{"formula": "non-crystalline La0.49Zr0.25Al0.15Hf0.11O1.53N0.1", "xc": "r2SCAN meta-GGA", "remark": "a learned potential made the glass", "low-frequency dielectric constant": 21.487}
{"formula": "Ca4Al", "sg": "Ibam", "xc": "r2SCAN meta-GGA", "mean Bader charge on calcium atoms [e]": 0.77, "mean Bader charge on aluminum atoms [e]": -2.81}
{"formula": "Zn4P6N12S", "sg": "I-43m", "case": "electrons", "xc": "HSE06 with spin–orbit coupling", "maximum S²σ/τ at room temperature for abs(S) ≥ 100 μV/K [×10¹⁰ W/(m K² s)]": 4.1}
{"formula": "RuN3F2 (10-1)", "sg": "C2/m", "xc": "r²SCAN+rVV10", "specific surface energy [J/m^2]": 0.13}
{"formula": "Er2Ni2Al", "sg": "Immm", "case": "dilute V solute", "xc": "r2SCAN meta-GGA", "remark": "it replaces Al; 4f moments left out", "E_sol at the solubility limit [eV]": 0.69, "solute-induced volume change [Å³ per solute atom]": 1.6, "magnetic moment m of the solute [μB]": 2.1}
{"formula": "CsEuBrCl2", "sg": "P4/mbm", "xc": "r²SCAN+rVV10", "formation enthalpy [eV atom⁻¹]": -2.50}
{"formula": "MnP-type ZrTe", "sg": "Pnma", "case": "temp. 600 K", "xc": "r2SCAN meta-GGA", "median free path ℓ of the phonons that carry heat [nm]": 14, "median velocity of the phonons responsible for heat conduction [km s⁻¹]": 2.3, "median τ of heat-carrying phonons [ps]": 5.4}
{"formula": "Sr3CaCu2O6", "sg": "Cm", "xc": "r2SCAN meta-GGA", "single-axis rms displacement u_rms (Sr, 0 K) [Å]": 0.037, "single-axis rms displacement u_rms (Ca, 0 K) [Å]": 0.048, "single-axis rms displacement u_rms (Cu, 0 K) [Å]": 0.039, "single-axis rms displacement u_rms (O, 0 K) [Å]": 0.059}
{"formula": "La2Rh4PtB4", "sg": "Fmmm", "xc": "r2SCAN meta-GGA", "unscreened intraband plasma energy [eV]": 2.90, "minimum unscreened ħω_p over polarizations [eV]": 2.36, "lowest plasmon frequency [eV]": 12.93, "solar energy absorption of an opaque layer [%]": 48, "visible transmittance T_vis at a film thickness of 10 nm [%]": 28, "bandwidth of hyperbolic dispersion [eV]": 0.00}
{"formula": "crystalline Hf on amorphous HfO2 with 2 O/nm² between them", "xc": "r2SCAN meta-GGA", "remark": "a learned potential made the glass; this method failed its lab check", "effective workfunction Φ_eff [eV]": 3.453}
{"formula": "Ag2NCl3", "sg": "C2/m", "xc": "r²SCAN+rVV10", "per-atom electron population of the occupied Ag(4d) states": 9.7, "silver 4d band centre (filled states only, valence band top at zero) [eV]": -2.84, "per-atom electron population of the occupied N(2p) states": 3.1, "nitrogen 2p band centre (filled states only, valence band top at zero) [eV]": -6.54, "per-atom electron population of the occupied Cl(3p) states": 5.5, "chlorine 3p band centre (filled states only, valence band top at zero) [eV]": -2.77}
{"formula": "1L-ZrSSe/1L-SnS", "xc": "HSE06 with r²SCAN's spin-orbit shift", "remark": "unreliable, as it has next to no gap", "computed energy gap of the bottom layer [eV]": 2.126, "computed energy gap of the top layer [eV]": 1.376}
{"formula": "MgHgZn2S4", "sg": "I-42m", "case": "point defect Mg_Zn, at the defect's most favorable μ limit", "xc": "r²SCAN with HSE06 band edges", "charge-state +2 formation energy (EF at the VB maximum) [eV]": 0.61, "charge-state 0 formation energy (EF at the VB maximum) [eV]": 0.01}
{"formula": "Ba2AuGaN", "sg": "P21/m", "xc": "r²SCAN+rVV10", "L* (CIELAB colour)": 60, "CIELAB red-green coordinate a*": 5, "b* value": -5, "C* (CIELAB color)": 7}
{"formula": "Mg3In3Ga2", "sg": "C2/m", "xc": "r2SCAN meta-GGA", "PDOS(EF) of indium 5s orbitals per eV per atom of In": 0.13, "PDOS(EF) of indium 5p orbitals per eV per atom of In": 0.37, "PDOS(EF) of gallium 4s orbitals per eV per atom of Ga": 0.14, "PDOS(EF) of gallium 4p orbitals per eV per atom of Ga": 0.34}
{"formula": "Au6InSb", "sg": "Pmm2", "case": "-3% uniaxial strain along [100]", "xc": "PET-MAD-S 1.6 (machine-learned potential)", "remark": "doubtful: it relaxed to a cell whose proportions differ from the given one's by over 8%", "total energy per atom referenced to zero strain [meV atom⁻¹]": 1.848, "σ (uniaxial, tension positive) [GPa]": -0.998}
{"formula": "LaAuZn2", "sg": "F-43m", "xc": "r2SCAN meta-GGA", "imaginary part of the interband dielectric function at 0.5 eV": 64, "imaginary part of the interband dielectric function at 0.75 eV": 69, "imaginary part of the interband dielectric function at 1 eV": 62, "imaginary part of the interband dielectric function at 1.25 eV": 47, "imaginary part of the interband dielectric function at 1.5 eV": 34, "imaginary part of the interband dielectric function at 2 eV": 11}
{"formula": "YTcRu (211)", "sg": "Amm2", "xc": "r2SCAN meta-GGA", "specific surface energy [J/m^2]": 2.04}
{"formula": "4H-SiC", "sg": "P63mc", "case": "Cl on C's site next to N on C's site", "xc": "HSE06 hybrid DFT", "remark": "shallow levels aren't counted", "lower limit of the stable charge-state range [e]": -1}
{"formula": "C3Br3N3", "sg": "C2/c", "xc": "r²SCAN+D3(BJ)", "remark": "doubtful", "harmonic mean of the directional hole effective masses [m_0]": 1.577}
{"formula": "paraelectric SbSI", "sg": "Pnma", "case": "on the r2SCAN+rVV10 structure", "xc": "HSE06 hybrid DFT", "computed smallest direct band-gap energy Eg,dir [eV]": 2.39, "measured": "smallest direct gap = 1.88 eV (paraelectric, along c, 298 K, E parallel to c, absorption edge)"}
{"formula": "K3NaMoWO8", "sg": "P3m1", "xc": "MACE-MPA-0 (machine-learned potential)", "remark": "without LO-TO splitting", "highest-frequency Γ mode without LO–TO splitting [cm^-1]": 886}
{"formula": "Ba(PF6)Cl", "sg": "R3m", "xc": "r2SCAN meta-GGA", "electron effective mass in the ab plane [m_0]": 0.49, "electron effective mass me* along the c direction [m_0]": 1.1}
{"formula": "MnAsTe4", "sg": "P2/m", "xc": "r²SCAN+rVV10", "elastic tensor component C11 [GPa]": 36.3, "elastic tensor component C12 [GPa]": 29.1, "elastic tensor component C13 [GPa]": 22.3, "elastic tensor component C22 [GPa]": 52.2, "elastic tensor component C23 [GPa]": 30.8, "elastic tensor component C33 [GPa]": 65.1}
{"formula": "P42/mnm GeO2(100) on R-3m Sb2Te3(0001)", "xc": "r²SCAN+rVV10", "W_sep [J/m^2]": 0.263, "d_min (film–substrate) [Å]": 3.13, "potential step due to the interface dipole [eV]": 0.962}
{"formula": "NaBr(100) (Fm-3m) contacted by MgCu2(111) (Fd-3m)", "xc": "r²SCAN+rVV10 with HSE06 band edges", "remark": "this method failed a lab check: a barrier's change between two metals on one substrate", "electron Schottky barrier [eV]": 1.65, "hole Schottky barrier [eV]": 3.69}
{"formula": "LaGeN2F", "sg": "Cmcm", "case": "under uniaxial strain of -0.8% in the [100] direction", "xc": "r2SCAN meta-GGA", "frequency of the lowest Γ-point optical mode (negative values denote imaginary frequencies) [cm^-1]": 58.54}
{"formula": "GaAs/Si0.125Ge0.875 heterostructure grown on GaAs(110)", "xc": "HSE06 with spin–orbit coupling", "remark": "this method failed a lab check: barrier for electrons", "conduction band offset Ec(second layer) − Ec(first layer) [eV]": -0.0382}
{"formula": "Ru2Ni", "sg": "Pnma", "xc": "r2SCAN meta-GGA", "ρ [g/cm3]": 11.41, "mean NN distance [Å]": 2.580, "cell parameter a [Å]": 5.228, "length of lattice vector b [Å]": 3.682, "lattice parameter c [Å]": 7.884, "avg. NN distance at the Ru site (12 neighbors) [Å]": 2.614}
{"formula": "Sc(NH3)Cl3", "sg": "P-1", "xc": "r²SCAN+rVV10", "formation enthalpy [eV atom⁻¹]": -1.52}
{"formula": "stannite Cu2ZnGeS4", "sg": "I-42m", "xc": "DFT-LDA", "atomic volume [Å³ per atom]": 17.7}
{"formula": "Ag3Te2", "sg": "P4mm", "xc": "r²SCAN+rVV10", "per-atom electron population of the occupied Ag(4d) states": 9.9, "normalized first moment of the occupied Ag 4d projected density of states about EF [eV]": -4.55, "per-atom electron population of the occupied Te(5s) states": 1.9, "normalized first moment of the occupied Te 5s projected density of states about EF [eV]": -11.32, "per-atom electron population of the occupied Te(5p) states": 4.6, "normalized first moment of the occupied Te 5p projected density of states about EF [eV]": -2.73}